## Au5In (C2/m)
r²SCAN results
CIE L*: 86
colour parameter a*: 2
yellowness (b*): 10
C*_ab: 10

## In6As5Sb (P-1), Ge_As center (site 2 of 3), 1 in every 10 substituted
GGA-PBEsol results
N(E) within ~0.4 eV of E_F: 0.490 states/eV per atom

## YCo2Zn10 (Fmmm)
r²SCAN results
heat of formation: -0.2 eV/atom

## AgScSnSe3 (Cmcm)
r²SCAN results
effective mass of holes in the b direction: 0.34 m_e
hole effective mass along the a axis: 1.1 m_e
effective mass of holes in the c direction: 1.6 m_e

## CrAsO4 (I4_1md)
r2SCAN+U results
net magnetization: 0.0 μ_B/atom

## Sr3Cu4Zn4 (C2/m)
r²SCAN results
heat of formation: -0.1 eV/atom

## RbBa(BF4)F2 (P1)
HSE06 results
theoretical minimum direct energy gap: 8.60 eV
bandgap calculated with spin–orbit coupling (SOC): 8.50 eV

## GeNF (Cmc2_1)
r2SCAN+rVV10 results
average volume per atom: 13 Å³ per atom

## Ca8In2Si (Immm)
r²SCAN results
magnetic moment at the Si site: -0.04 Bohr magnetons

## ScMn3Ni8 (P3m1)
r²SCAN results
shortest Ni–Ni bond length: 2.32 Å
Mn–Ni nearest-neighbor distance: 2.67 Å
Sc–Ni nearest-neighbor distance: 2.76 Å

## ScTaNi4Al2 (P4/mmm)
r²SCAN results
ρλ product along the least favorable axis: 11.3 ×10⁻¹⁶ Ω m²

## cubic LaPd3(110)/tetragonal La2O2Te(103)
r2SCAN+rVV10 with HSE06 band edges results
remark: this method failed a lab check: a barrier's change between two metals on one substrate
electron injection barrier: 1.34 eV
hole injection barrier: 1.28 eV

## V2SiO5 (I4_1/amd), (001) surface plane
r²SCAN results
surface IP: 4.7 eV

## C12H14O2 (P-1)
r2SCAN+rVV10 results
elastic constant C44: 10.9 GPa
elastic constant C55: 13.8 GPa
elastic constant C66: 9.6 GPa
elastic constant C14: -0.2 GPa
elastic constant C15: 5.2 GPa
elastic constant C16: -1.8 GPa

## VMoPt4 (Pmmm)
MACE-MPA-0 (machine-learned potential) results
average volume per atom: 15 Å³ per atom

## C14H14S2 (P2_1/c)
r2SCAN + SOC results
r2SCAN band gap with spin-orbit coupling: 3.49 eV